Calculated properties

[DFT (PBE)] PtAuSn₂ (P3̄m1): volume of the conventional unit cell (4 atoms) = 88.87 Å³
[r2SCAN+rVV10] MnAl (Pm-3m): cell volume V = 27.46 Å³, number of formula units Z = 1
[MACE-MPA-0 (machine-learned potential)] Li₈SnSiO₈ (Amm2): unit cell volume = 370.5 Å³, number of formula units Z = 2
[r2SCAN meta-GGA] Cd₂SnSiAsSb₃ (P1): volume of the conventional unit cell = 247.0 Å³, number of atoms in the cell = 8, volume per atom = 30.87 Å³
[DFT (PBE)] GaIn3PAs3 (Amm2): cell volume = 437.2 Å³, number of formula units Z = 2
[r2SCAN meta-GGA] Rh2Ti3Se7S (Cm): volume of the conventional unit cell = 533.8 Å³, number of atoms in the cell = 26, volume per atom = 20.53 Å³
[r2SCAN meta-GGA] Tb₂TiN₂S₂ (Cmce): volume of the conventional unit cell = 450.5 Å³, number of formula units Z = 4
[vdW-DF3-opt2] NbOIBr (P1): unit cell volume (Z = 2) = 202.4 Å³
[HSE06 hybrid DFT] Sc2RhZn (Fm-3m): cell volume = 281.1 Å³, number of atoms in the cell = 16, volume per atom = 17.57 Å³
[r2SCAN+rVV10] Sc3Pd2Au (P4/mmm): volume of the unit cell (Z = 1) = 109.0 Å³
[r2SCANh] Zn₁₁ZrMo₁₂O₄₈ (C2): unit cell volume = 1575 Å³, number of atoms in the cell = 144
[rev-vdW-DF2] alpha-GeS: cell volume = 168.1 Å³, number of atoms in the cell = 8, volume per atom = 21.01 Å³
[rev-vdW-DF2] Ca₂MnBr₆ (R3̄): volume of the conventional unit cell (hexagonal axes) = 814.5 Å³, number of atoms in the cell = 27
[rVV10] AlGaS₂ (Cm): cell volume V = 538.3 Å³, number of formula units Z = 6
[r2SCAN+rVV10] Sm2ZnBi4 (P-4m2): volume of the unit cell (7 atoms) = 201.2 Å³
[r2SCAN meta-GGA] La2Ni2Br (P-6m2): volume of the unit cell = 122.7 Å³, number of formula units Z = 1